Calculated properties

According to the study of adsorption in the RPA (on RPBE's orbitals and structures), the (112) surface of Li2PdAl intermetallic [P42/mmc, tetragonal] has a RPA site-preference energy of CO (top minus best other site) of 0.00 eV.

According to HSE06 hybrid DFT, CrAmCmHfO6 [F-43m] has a magnitude of the largest Cm magnetic moment within an atomic sphere of 6.78 Bohr magnetons, a size of the largest magnetic moment inside any americium atomic sphere of 6.52 Bohr magnetons and a size of the largest magnetic moment inside any chromium atomic sphere of 2.37 Bohr magnetons.

At the MACE-MPA-0 (machine-learned potential) level, yttrium copper arsenide (YCu2As2) [P-3m1, trigonal] shows an elastic constant C44 of 13.31 GPa, a ν_VRH of 0.358, a speed of sound (longitudinal, polycrystalline) of 4.466 km s⁻¹, a transverse acoustic velocity vT in polycrystalline form of 2.101 km s⁻¹ and a θD^el of 264.8 K.

According to r2SCAN meta-GGA, Ni4TiGe3 [Im-3m] has a formation enthalpy of -0.20 eV atom⁻¹.

At the r2SCAN meta-GGA level, LaScCu2Sn2 [P-3m1] shows an unscreened Drude ħω_p of 2.80 eV, a lowest bare plasma energy over all polarisations of 1.93 eV, a lowest plasmon energy ħω_pl of 13.16 eV, a percentage of solar radiation absorbed by an opaque slab of 52 %, a visible transmittance T_vis at a film thickness of 10 nm of 29 % and a hyperbolic spectral bandwidth Δ(ħω) of 0.00 eV.

At the r2SCAN meta-GGA level, platinum indium arsenide (Pt5InAs) [P4/mmm, tetragonal] shows a D(EF) of 0.14 per eV per atom.

At the HSE06 hybrid DFT level, rubidium lithium hafnium sulfide (Rb2Li2HfS4) [C2/m, monoclinic] shows a calculated minimum direct band gap of 2.46 eV, a calculated SOC-corrected band gap of 2.45 eV and a calculated lowest direct bandgap including spin-orbit interaction of 2.45 eV.

According to r2SCAN+U, strontium nickel tantalum oxide (Sr4NiTaO8) [Cmmm, orthorhombic] has an average spin moment ms per Ni site including the moments it induces of 1 Bohr magnetons.

According to r2SCAN+U, Ba2Ti13O22 [P21] has a stiffness coefficient c44 of 86.7 GPa, a stiffness coefficient c55 of 81.5 GPa, a stiffness coefficient c66 of 85.4 GPa, a stiffness coefficient c15 of -2.1 GPa, a stiffness coefficient c25 of 0.0 GPa and a stiffness coefficient c35 of -7.4 GPa.

According to r2SCAN meta-GGA, B2 LaMg [Pm-3m, cubic] has a phonon energy at 50% accumulation of the 77 K electrical resistivity of 7.7 meV.

According to DFT (PBEsol), LaScAl2 intermetallic [Fm-3m, cubic] has a resistivity ρ at 300 K of 27.5 micro-ohm cm.

According to HSE06 hybrid DFT, aurivilliusite (Hg2OI) has an optical dielectric constant of 6.39, a real part of the refractive index of 2.53, a birefringence of 0.461, a sub-bandgap reflectance of 0.188 and an electronic polarizability of 15.4 Å³ per formula unit.

At the HSE06+SOC level, conduction-band electrons in Cu2SiSe3 [Cmc21, orthorhombic] shows a 300 K Seebeck coefficient when doped to 1e+18 carriers per cubic centimeter of -384 μV K⁻¹, a 300 K Seebeck coefficient when doped to 1e+19 carriers per cubic centimeter of -234 μV K⁻¹, a 300 K Seebeck coefficient when doped to 1e+20 carriers per cubic centimeter of -129 μV K⁻¹ and a 300 K Seebeck coefficient when doped to 1e+21 carriers per cubic centimeter of -39 μV K⁻¹.

According to r2SCAN meta-GGA, CrB-type NbB [Cmcm, orthorhombic] has an Im ε_inter at ħω = 0.5 eV of 36, an Im ε_inter at ħω = 0.75 eV of 36, an Im ε_inter at ħω = 1 eV of 33, an Im ε_inter at ħω = 1.25 eV of 33, an Im ε_inter at ħω = 1.5 eV of 29 and an Im ε_inter at ħω = 2 eV of 21.

According to r2SCAN+U, Al4VO7 [Cmcm] has an energy above the ground-state hull of 103 meV atom⁻¹ and a mass density of 3.27 g/cm^3.

At the r2SCAN meta-GGA level, platinum copper antimonide (Pt8Cu2Sb) [C2/m, monoclinic] shows a Pt 5d orbital occupancy per atom of 9.0, an occupied Pt 5d band center relative to the Fermi level of -3.34 eV, a Cu 3d orbital occupancy per atom of 9.7, an occupied Cu 3d band center relative to the Fermi level of -2.34 eV, a Sb 5s orbital occupancy per atom of 1.6 and an occupied Sb 5s band center relative to the Fermi level of -10.85 eV.